DFT results

We ran DFT-PBEsol on TiSiC2 (R3m) and found that its mean atomic volume is 12.3 A^3/atom. When the (100) face of orthorhombic niobium dioxide bromide (NbO2Br) (Pnma, orthorhombic) is calculated with band alignment in G0W0 (on r2SCAN's bands), the E_vac − E_VBM (G0W0, lowest-energy surface) is 8.61 eV and the surface G0W0 electron affinity is 5.17 eV. When trigonal BaGa4Sn (P3m1, trigonal) is calculated with DFT-PBEsol, the heat of formation is -0.32 eV atom⁻¹. We ran PBE+D3(BJ) on LiOH (P4/nmm) (+0.75% uniaxial strain along [100]) and found that its minimum optical phonon frequency ω_min at the Γ point (imaginary modes negative) is 288.7 cm-1, its mean electronic dielectric constant ε_∞ is 2.372 and its n_∞ (orientational average) is 1.540. When unstrained LiOH (P4/nmm) is measured, the refractive index is 1.464. We ran rev-vdW-DF2 on rhombohedral InAlO3 (R3m, rhombohedral) (-0.5% (0001) biaxial strain) and found that its strain-induced change in total energy is 0.739 meV/atom and its direction-averaged in-plane stress σ_ip (positive for tension) is -1.774 GPa. We ran r2SCAN+rVV10 on CsRbSnO2 (P21/m) and found that its magnetization M is 0.00 Bohr magnetons per atom. When cubic beryllium molybdate (BeMoO4) (F-43m, cubic) is calculated with DFT-PBEsol, the ρ is 2.370 g/cm^3, the average nearest-neighbor distance is 1.640 Å, the lattice parameter a is 7.794 Å and the mean bond length between the Mo site and its 4 nearest neighbours is 1.759 Å. We ran rev-vdW-DF2 on hexagonal CrVAs2Cl2 (P-6m2, hexagonal) (at the lattice parameters of CrTaAs2Cl2) and found that its magnetization M is 0.07 Bohr magnetons per atom. When tetragonal LiScAu2Sb2 (P-4m2, tetragonal) is calculated with r2SCAN+rVV10, the ρ is 8.74 g/cm^3, the ΔE vs. competing phases is -52 meV/atom, the cohesive energy of the solid is 3.87 eV atom⁻¹ and the density of states at the Fermi level is 0.02 per eV per atom. When bcc elemental rubidium (+1.6% biaxial strain parallel to (001), zero out-of-plane strain) is calculated with DFT-r2SCAN, the electronic DOS in a window of about ±0.2 eV centered on the Fermi energy is 0.833 states/eV per atom, the mean Fermi speed is 8.194 10⁵ m/s, the direction-averaged Drude plasma frequency is 3.770 eV, the ω_p (basal plane) is 3.774 eV, the c-axis unscreened plasma energy is 3.763 eV and the ⟨ρλ⟩ (orientational average) is 27.13 10⁻¹⁶ Ω m². Experiment gives unstrained Rb (Im-3m) a plasma energy of 3.65 eV (from optical plasma edge, core polarisation neglected). When hexagonal MoPBr (P-6m2, hexagonal) (at 6 GPa) is calculated with DFT (LDA), the calculated E_g is 0.00 eV. We ran DFT-HSE06 on tetragonal CsSrAs (P4/nmm, tetragonal) and found that its mean atomic volume is 41.7 A^3/atom. When CaLaCo4B4 (P4/mmm) is calculated with r2SCAN+rVV10, the electric field gradient V_zz at the La site is -25.50 10²¹ V/m², the η_Q(La) is 0.00, the highest zero-field ¹³⁹La quadrupole resonance frequency is 27.21 MHz and the C_Q(¹³⁹La) is 127.0 MHz. When 6H-carborundum (P63mc, hexagonal) (ε_[0001] = +1.5%, uniaxial) is calculated with DFT-r2SCAN, the reciprocal of the direction-averaged inverse hole effective mass is 0.675 m0, the strain-induced change in total energy is 3.891 meV/atom and the σ_uniaxial (tensile > 0) is 8.304 GPa. In the lab, unstrained SiC (6H, P63mc) shows a hole mass of 1 m_e. When tetragonal calcium pernitride (CaN2) (I4/mmm, tetragonal) is calculated with PBEsol with the coupling to phonons, the Sommerfeld constant γ is 4.14 mJ/(mol K²). We ran DFT-PBE on MgAuAl (F-43m) and found that its heat of formation is -0.43 eV atom⁻¹. We ran DFT-r2SCAN on EuWO4 (I41/a) and found that its ρ is 7.82 g/cm^3, its ΔE vs. competing phases is -102 meV/atom and its cohesive energy of the solid is 6.45 eV atom⁻¹. We ran DFT-PBEsol on trigonal In2GaN3 (P-3m1, trigonal) and found that its minimum optical phonon frequency ω_min at the Γ point (imaginary modes negative) is 105.5 cm-1. We ran DFT-r2SCAN on tetragonal Nb11Pt5 (I-42m, tetragonal) and found that its magnetization M is 0.00 Bohr magnetons per atom. When monoclinic RbYBeF6 (P21/m, monoclinic) is calculated with DFT-r2SCAN, the largest principal value of the r2SCAN BTE lattice thermal conductivity tensor at room temperature is 2.66 W/mK, the phonon MFP at 50% of cumulative κ_L at room temperature from the Boltzmann transport equation with r2SCAN is 17.6 nm, the isotopically pure average lattice thermal conductivity at room temperature (r2SCAN, BTE) is 2.11 W/mK and the τ_4ph⁻¹/τ_tot⁻¹ for heat-carrying modes (r2SCAN-BTE, T = 300 K) is 15 %. When trigonal RuMo (P-3m1, trigonal) is calculated with DFT-r2SCAN (remark: doubtful), the c-axis unscreened plasma energy is 5.069 eV and the product of resistivity and electron mean free path along the c direction is 11.23 10⁻¹⁶ Ω m². We ran DFT-r2SCAN on tetragonal CeNiBC (P4/nmm, tetragonal) and found that its mean atomic volume is 12.5 A^3/atom. We ran r2SCAN+U on Ni2CrO5 (I41/amd) and found that its maximal altermagnetic spin-splitting energy is 0.29 eV, its average altermagnetic spin splitting is 0.065 eV and its E(lowest non-altermagnetic order) − E(lowest altermagnetic order) is 32.3 meV per magnetic atom. When trigonal Tb2CdTl3 (P3m1, trigonal) is calculated with DFT-PBEsol, the full-QHA α_V/3 at room temperature (PBEsol) is 21.2 10⁻⁶/K and the fraction of the positive contribution to thermal expansion canceled by modes with negative Grüneisen parameters at room temperature (PBEsol) is 0.0 %.